First-principles data

Formula  Space group  Method  Unit-cell volume (Z = 1) [Å³]  Volume per atom [Å³]
Ag3Cu  P4/mmm  r²SCAN+SOC  63.31  15.83